First-principles data

Task: estimate the r2SCAN+D4 result for Ba3ThSe7 (Imm2).
Answer: cell volume V (22 atoms) 698.5 Å³ and volume per atom 31.75 Å³

Q: What does HSE give for NaZrPO5 (C2/c)?
A: The volume of the unit cell is 413.9 Å³ and the number of formula units Z is 4.

Q: What does r²SCAN give for LaNiSiN (P4/nmm)?
A: The conventional cell volume is 122.0 Å³ and the number of formula units Z is 2.

Task: estimate the r2SCAN+rVV10 result for LaNi2In2 (I4/mmm).
Answer: unit-cell volume (10 atoms) 200.4 Å³ and volume per atom 20.04 Å³

Q: What does PET-OMat-S (machine-learned potential) give for BaMgAg2 (R-3m)?
A: The unit-cell volume (hexagonal axes) is 348.6 Å³ and the number of atoms in the cell is 12.

Q: What does r2SCAN+rVV10 give for Bi2MgTe4 (R-3m)?
A: The unit cell volume (hexagonal axes, 21 atoms) is 692.4 Å³.

Task: estimate the PET-OMat-S+D3(BJ) (machine-learned potential) result for Ge2TeS3 (C2).
Answer: cell volume V 309.0 Å³ and number of formula units Z 2

Task: estimate the r²SCAN result for Ba3Ag3AlCd2Ge6 (F222).
Answer: conventional cell volume (60 atoms) 1410 Å³ and volume per atom 23.50 Å³

Q: What does GGA-PBEsol give for Hf2CuGa (Fm-3m)?
A: The volume of the conventional unit cell (16 atoms) is 271.6 Å³.

Q: What does PET-MAD-S 1.6 (machine-learned potential) give for Mg3Cd3SeTe5 (P3m1)?
A: The cell volume is 398.9 Å³ and the number of formula units Z is 1.

Q: What does r²SCAN give for Cu2ZnSnS4 (I-4)?
A: The cell volume (16 atoms) is 317.2 Å³.

Q: What does r²SCAN give for Zr2Au3 (P4/nmm)?
A: The unit cell volume is 192.2 Å³, the number of formula units Z is 2 and the volume per atom is 19.22 Å³.

Task: estimate the r²SCAN result for Sr2SSe (P4/mmm).
Answer: volume of the unit cell (4 atoms) 117.3 Å³

Task: estimate the r²SCAN result for HfTcN (P4/nmm).
Answer: volume of the unit cell 75.72 Å³ and number of formula units Z 2

Q: What does PET-OMAD-S (machine-learned potential) give for Bi5SeS4 (Immm)?
A: The unit cell volume is 502.6 Å³ and the number of formula units Z is 2.

Q: What does r²SCAN give for Fe2O3 (P-31c)?
A: The conventional cell volume (Z = 4) is 210.0 Å³.